Simulation summary

We ran HSE06 on the H_i-O_N associate in c-boron nitride (remark: shallow levels aren't counted) and found that its highest thermodynamically stable charge state is 2 e and its most negative stable charge state is 0 e. When the V_Ga-Li_Zn associate in IGZO (space group #10) (alloy with ordered site occupancy) is calculated with HSE06 (remark: the host may rearrange around Li_Zn–v_Ga(+2); Li_Zn–v_Ga can rearrange into a lower defect; shallow levels aren't counted), the highest thermodynamically stable charge state is 2 e. When the Hf_Al-Hf_Al associate in theta-aluminum oxide (space group #12) is calculated with HSE06 (remark: shallow levels aren't counted), the highest thermodynamically stable charge state is 2 e. We ran HSE06 on P on Si's site next to Si on N's site in beta-Si3N4 (space group P63/m) (remark: P_Si–Si_N(+2) can rearrange into a lower defect; the host may rearrange around P_Si–Si_N(+2); P_Si–Si_N can rearrange into a lower defect; shallow levels aren't counted) and found that its highest thermodynamically stable charge state is 2 e. We ran HSE06 on Mg on Ga's site in β-Ga2O3 (space group C2/m) (remark: shallow levels aren't counted) and found that its highest thermodynamically stable charge state is 1 e and its most negative stable charge state is -1 e. When C on As's site next to O on As's site in zinc-blende AlAs (space group F-43m) is calculated with HSE06 (remark: shallow levels aren't counted), the highest thermodynamically stable charge state is 0 e and the most negative stable charge state is -2 e. We ran HSE06 on the V_S-Re_Mo associate in 2H-molybdenum disulphide (space group #194) (remark: shallow levels aren't counted) and found that its highest thermodynamically stable charge state is 1 e and its most negative stable charge state is -1 e. We ran HSE06 on the Hf_Si-B_Si associate in quartz (silicon dioxide) (space group #154) (remark: the host may rearrange around B_Si–Hf_Si(+1); shallow levels aren't counted) and found that its highest thermodynamically stable charge state is 1 e.